{"formula": "YZr2F11", "sg": "#72", "xc": "r²SCAN", "highest phonon frequency [cm-1]": 668, "highest longitudinal phonon frequency at gamma [cm-1]": 664, "mean phonon frequency [cm-1]": 280, "Debye temperature of the mean phonon frequency [K]": 538, "widest phonon gap [cm-1]": 52, "zero point energy [meV/atom]": 52.2}
{"formula": "Cu2In2SeS3", "sg": "#5", "xc": "r²SCAN", "remark": "may be too low, without LO-TO splitting", "highest phonon frequency [cm-1]": 321}
{"formula": "Cs2Co3S4", "sg": "#72", "xc": "r²SCAN", "highest phonon frequency [cm-1]": 334, "highest longitudinal phonon frequency at gamma [cm-1]": 334, "mean phonon frequency [cm-1]": 173, "Debye temperature of the mean phonon frequency [K]": 332, "widest phonon gap [cm-1]": 46, "zero point energy [meV/atom]": 32.2}
{"formula": "SnV3O8", "sg": "#1", "xc": "r²SCAN+U", "highest phonon frequency [cm-1]": 826, "highest longitudinal phonon frequency at gamma [cm-1]": 806, "mean phonon frequency [cm-1]": 400, "Debye temperature of the mean phonon frequency [K]": 767, "widest phonon gap [cm-1]": 0, "zero point energy [meV/atom]": 74.4}
{"formula": "GdTa7O19", "sg": "P-6c2", "xc": "r²SCAN", "highest phonon frequency [cm-1]": 992, "mean phonon frequency [cm-1]": 376, "Debye temperature of the mean phonon frequency [K]": 721, "widest phonon gap [cm-1]": 33, "zero point energy [meV/atom]": 69.9, "isochoric specific heat at 298 K [J/(g K)]": 0.291}
{"formula": "feldspar-type SrGa2Si2O8", "xc": "r²SCAN", "highest phonon frequency [cm-1]": 1101, "highest longitudinal phonon frequency at gamma [cm-1]": 1101, "mean phonon frequency [cm-1]": 446, "Debye temperature of the mean phonon frequency [K]": 855, "widest phonon gap [cm-1]": 218, "zero point energy [meV/atom]": 82.9}
{"formula": "rutile MnO2", "xc": "r²SCAN+U", "highest phonon frequency [cm-1]": 813, "mean phonon frequency [cm-1]": 445, "Debye temperature of the mean phonon frequency [K]": 853, "widest phonon gap [cm-1]": 38, "zero point energy [meV/atom]": 82.7, "isochoric specific heat at 298 K [J/(g K)]": 0.589}
{"formula": "MgV2O2F8", "sg": "#12", "xc": "r²SCAN+rVV10", "highest phonon frequency [cm-1]": 1144, "highest longitudinal phonon frequency at gamma [cm-1]": 1144, "mean phonon frequency [cm-1]": 355, "Debye temperature of the mean phonon frequency [K]": 681, "widest phonon gap [cm-1]": 364, "zero point energy [meV/atom]": 66.0}
{"formula": "C2H3BF4LiN", "sg": "P21/c", "xc": "r²SCAN+rVV10", "highest phonon frequency [cm-1]": 3148, "mean phonon frequency [cm-1]": 797, "Debye temperature of the mean phonon frequency [K]": 1530, "widest phonon gap [cm-1]": 884, "zero point energy [meV/atom]": 148.3, "isochoric specific heat at 298 K [J/(g K)]": 1.24}
{"formula": "Sc6NbO12", "sg": "#148", "xc": "r²SCAN", "remark": "may be too low, without LO-TO splitting", "highest phonon frequency [cm-1]": 757}
{"formula": "CoFeTa4O12", "sg": "#65", "xc": "r²SCAN+U", "highest phonon frequency [cm-1]": 889, "mean phonon frequency [cm-1]": 360, "Debye temperature of the mean phonon frequency [K]": 690, "widest phonon gap [cm-1]": 0, "zero point energy [meV/atom]": 66.9, "isochoric specific heat at 298 K [J/(g K)]": 0.332}
{"formula": "ZnIn2TeSe3", "sg": "#1", "xc": "r²SCAN+rVV10", "highest phonon frequency [cm-1]": 231, "highest longitudinal phonon frequency at gamma [cm-1]": 231, "mean phonon frequency [cm-1]": 133, "Debye temperature of the mean phonon frequency [K]": 255, "zero point energy [meV/atom]": 24.7}
{"formula": "Zr2Cd", "sg": "#139", "xc": "r²SCAN", "highest phonon frequency [cm-1]": 214, "mean phonon frequency [cm-1]": 126, "Debye temperature of the mean phonon frequency [K]": 241, "widest phonon gap [cm-1]": 0, "zero point energy [meV/atom]": 23.4, "isochoric specific heat at 298 K [J/(g K)]": 0.245}
{"formula": "Fe7Co", "sg": "#123", "xc": "r²SCAN", "highest phonon frequency [cm-1]": 317, "mean phonon frequency [cm-1]": 225, "Debye temperature of the mean phonon frequency [K]": 432, "widest phonon gap [cm-1]": 0, "zero point energy [meV/atom]": 41.8, "isochoric specific heat at 298 K [J/(g K)]": 0.400}
{"formula": "BaAl2TeO6", "sg": "#15", "xc": "r²SCAN", "highest phonon frequency [cm-1]": 880, "highest longitudinal phonon frequency at gamma [cm-1]": 877, "mean phonon frequency [cm-1]": 385, "Debye temperature of the mean phonon frequency [K]": 739, "widest phonon gap [cm-1]": 125, "zero point energy [meV/atom]": 71.7}
{"formula": "SrLaCoFeO6", "sg": "#8", "xc": "r²SCAN+U", "remark": "may be too low, without LO-TO splitting", "highest phonon frequency [cm-1]": 655}